Simulation summary

When the (0 1 1) facet of Y2CoCuGa2 (Pmc21, no. 26) is calculated with DFT (r2SCAN), the non-dissociative N2 adsorption energy with the r2SCAN functional is -1.50 eV.

When the (103) surface of Mn2FeAl3 (P4/mmm) is calculated with DFT (r2SCAN), the non-dissociative N2 adsorption energy with the r2SCAN functional is -0.24 eV.